Cs2EuCl4 (No. 139) by r²SCAN+rVV10 -> valence band effective density of states Nv at 300 K 1.7e+21 cm⁻³, spacing between the uppermost valence band and the next one of like spin 0.00 eV
K3Ac3NpO8 (No. 166) by DFT-r2SCAN -> valence band effective density of states Nv at 300 K 1.6e+21 cm⁻³, spacing between the uppermost valence band and the next one of like spin 0.00 eV, splitting between the highest spin-up and highest spin-down valence states 2.32 eV
Mn3Cr(PO4)6 (R3) by r²SCAN+U -> valence band effective density of states Nv at 300 K 9.4e+20 cm⁻³, spacing between the uppermost valence band and the next one of like spin 0.00 eV, splitting between the highest spin-up and highest spin-down valence states 0.04 eV
RbLiPa2S5 (No. 140) by DFT-r2SCAN -> valence band effective density of states Nv at 300 K 1.4e+20 cm⁻³, spacing between the uppermost valence band and the next one of like spin 0.09 eV, splitting between the highest spin-up and highest spin-down valence states 1.61 eV
Ba2CeNpS6 (No. 14) by r²SCAN+rVV10 -> valence band effective density of states Nv at 300 K 5.7e+19 cm⁻³, spacing between the uppermost valence band and the next one of like spin 0.00 eV, splitting between the highest spin-up and highest spin-down valence states 0.62 eV
Ni3Mn2Nb(PO4)6 (P1) by r²SCAN+U -> valence band effective density of states Nv at 300 K 1.4e+20 cm⁻³, spacing between the uppermost valence band and the next one of like spin 0.04 eV, splitting between the highest spin-up and highest spin-down valence states 0.10 eV
V(PO4)F (No. 2) by r²SCAN+U -> valence band effective density of states Nv at 300 K 5.8e+20 cm⁻³, spacing between the uppermost valence band and the next one of like spin 0.02 eV, splitting between the highest spin-up and highest spin-down valence states 0.85 eV
KIn2PuI6 (No. 146) by r²SCAN+rVV10 -> valence band effective density of states Nv at 300 K 1.3e+19 cm⁻³, spacing between the uppermost valence band and the next one of like spin 0.15 eV, splitting between the highest spin-up and highest spin-down valence states 0.15 eV
CsCuNpS3 (No. 63) by r²SCAN+rVV10 -> valence band effective density of states Nv at 300 K 1.8e+20 cm⁻³, spacing between the uppermost valence band and the next one of like spin 0.05 eV, splitting between the highest spin-up and highest spin-down valence states 0.25 eV
Na2NiV2O4F6·2H2O (No. 14) by r²SCAN+U -> valence band effective density of states Nv at 300 K 3.4e+20 cm⁻³, spacing between the uppermost valence band and the next one of like spin 0.00 eV, splitting between the highest spin-up and highest spin-down valence states 0.13 eV
Ba7Mn(BO3)6 (R-3) by r²SCAN+U -> valence band effective density of states Nv at 300 K 9.1e+20 cm⁻³, spacing between the uppermost valence band and the next one of like spin 0.00 eV, splitting between the highest spin-up and highest spin-down valence states 0.02 eV
Ba2MgPuS5 (No. 36) by r²SCAN+rVV10 -> valence band effective density of states Nv at 300 K 6.3e+19 cm⁻³, spacing between the uppermost valence band and the next one of like spin 0.00 eV, splitting between the highest spin-up and highest spin-down valence states 0.36 eV